Calculated properties

Formula, Space group, Functional, Result
manganese(II) perrhenate, C2/m, r2SCAN+U+rVV10, mean net atomic charge of Mn from Bader analysis 1.69 e; mean net atomic charge of Re from Bader analysis 2.96 e; mean net atomic charge of O from Bader analysis -0.95 e
ZrTiSb, Pnma, DFT (r2SCAN), mean net atomic charge of Zr from Bader analysis 1.15 e; mean net atomic charge of Ti from Bader analysis 0.78 e; mean net atomic charge of Sb from Bader analysis -1.93 e
La4SbAs2P, P2/m, r2SCAN+rVV10, mean net atomic charge of La from Bader analysis 1.66 e; mean net atomic charge of Sb from Bader analysis -1.55 e; mean net atomic charge of As from Bader analysis -1.68 e; mean net atomic charge of P from Bader analysis -1.74 e
Ta3Fe7NiPt, P3m1, DFT (r2SCAN), mean net atomic charge of Ta from Bader analysis 1.03 e; mean net atomic charge of Fe from Bader analysis -0.17 e; mean net atomic charge of Ni from Bader analysis -0.71 e; mean net atomic charge of Pt from Bader analysis -1.17 e
Ti3Ir2Ga, P4/mmm, DFT (r2SCAN), mean net atomic charge of Ti from Bader analysis 1.38 e; mean net atomic charge of Ir from Bader analysis -1.57 e; mean net atomic charge of Ga from Bader analysis -0.99 e
manganese(II) phosphide, Pnma, DFT (r2SCAN), mean net atomic charge of Mn from Bader analysis 0.82 e; mean net atomic charge of P from Bader analysis -1.22 e
C16H12N2O4PbS, P-1, r2SCAN+rVV10, mean net atomic charge of N from Bader analysis -1.33 e; mean net atomic charge of H from Bader analysis 0.09 e; mean net atomic charge of Pb from Bader analysis 1.42 e; mean net atomic charge of C from Bader analysis 0.32 e; mean net atomic charge of O from Bader analysis -1.27 e; mean net atomic charge of S from Bader analysis 0.02 e
Zr(BH4)4, P-43m, r2SCAN+rVV10, mean net atomic charge of Zr from Bader analysis 2.29 e; mean net atomic charge of B from Bader analysis 1.76 e; mean net atomic charge of H from Bader analysis -0.58 e
FrCl4F, C2/m, r2SCAN+rVV10, mean net atomic charge of Fr from Bader analysis 0.92 e; mean net atomic charge of Cl from Bader analysis -0.07 e; mean net atomic charge of F from Bader analysis -0.66 e
Rb3Mn2PdCl9, P-3m1, r2SCAN+U+rVV10, mean net atomic charge of Rb from Bader analysis 0.88 e; mean net atomic charge of Mn from Bader analysis 1.47 e; mean net atomic charge of Pd from Bader analysis 0.85 e; mean net atomic charge of Cl from Bader analysis -0.72 e
SrNiAs, I4_1md, DFT (r2SCAN), mean net atomic charge of Sr from Bader analysis 1.38 e; mean net atomic charge of Ni from Bader analysis -0.29 e; mean net atomic charge of As from Bader analysis -1.09 e
SrTi(AsO4)2, C2/m, DFT (r2SCAN), mean net atomic charge of Sr from Bader analysis 1.72 e; mean net atomic charge of Ti from Bader analysis 2.43 e; mean net atomic charge of As from Bader analysis 2.86 e; mean net atomic charge of O from Bader analysis -1.23 e
La8As4P3S, R-3m, r2SCAN+rVV10, mean net atomic charge of La from Bader analysis 1.68 e; mean net atomic charge of As from Bader analysis -1.69 e; mean net atomic charge of P from Bader analysis -1.76 e; mean net atomic charge of S from Bader analysis -1.43 e
C6HF3N4, P2_12_12_1, r2SCAN+rVV10, mean net atomic charge of C from Bader analysis 1.07 e; mean net atomic charge of H from Bader analysis 0.56 e; mean net atomic charge of N from Bader analysis -1.24 e; mean net atomic charge of F from Bader analysis -0.67 e
MgHgZn2Se4, I-42m, r2SCAN+rVV10, mean net atomic charge of Mg from Bader analysis 1.64 e; mean net atomic charge of Hg from Bader analysis 0.42 e; mean net atomic charge of Zn from Bader analysis 0.84 e; mean net atomic charge of Se from Bader analysis -0.94 e
Ba3CrTi2O9, C2/m, r2SCAN+U, mean net atomic charge of Ba from Bader analysis 1.57 e; mean net atomic charge of Cr from Bader analysis 2.07 e; mean net atomic charge of Ti from Bader analysis 2.35 e; mean net atomic charge of O from Bader analysis -1.28 e